DFT results

Ni2PtO4 (Cmmm) / HSE06 hybrid DFT / unit cell volume 152.2 Å³ / number of formula units Z 2 / volume per atom 10.87 Å³
CaLu2AlO (P4/mmm) / DFT-LDA / unit cell volume 94.62 Å³ / number of atoms in the cell 5
Ag2InGe (P4/mmm) / DFT-LDA / unit cell volume (Z = 1) 72.10 Å³ / volume per atom 18.02 Å³
Zn2InAlO5 (P63/mmc) / DFT (PBEsol) / unit cell volume (Z = 2) 204.5 Å³
Zn4S3Se (P3m1) / DFT (PBE) / unit cell volume 169.4 Å³ / number of atoms in the cell 8
KLi2Sb (Pmmn) / HSE06 hybrid DFT / unit cell volume (8 atoms) 219.8 Å³
wurtzite InP / r2SCAN meta-GGA / unit cell volume (Z = 2) 102.9 Å³
LiSi2BO6 (C2) / r2SCAN meta-GGA / unit cell volume (20 atoms) 211.8 Å³
SrCa2Mg3O6 (C2/m) / DFT (PBEsol) / unit cell volume (24 atoms) 292.2 Å³
WOF4 (I4) / r2SCAN+rVV10 / unit cell volume (Z = 2) 157.8 Å³
NaClF (I4/mmm) / r2SCAN meta-GGA / unit cell volume (12 atoms) 203.4 Å³
Na5CoO4F2 (P-1) / r2SCAN meta-GGA / unit cell volume (Z = 4) 618.7 Å³